Computed values

trigonal CsK5P2 (cesium potassium phosphide) (P3m1) by rev-vdW-DF2 (remark: doubtful: it includes the strain energy of another functional's geometry) => formation energy from the elements -0.27 eV/atom
cubic Ca6Mg2N (calcium magnesium nitride) (Fm-3m) by r2SCAN => formation energy from the elements -0.36 eV/atom
BaAg3P (P3m1) by r2SCAN => formation energy from the elements -0.43 eV/atom
tetragonal FeRu5Si4 (iron ruthenium silicide) (P4/mmm) by mBEEF (remark: not the ground state; doubtful: it includes the strain energy of another functional's geometry) => formation energy from the elements -0.59 eV/atom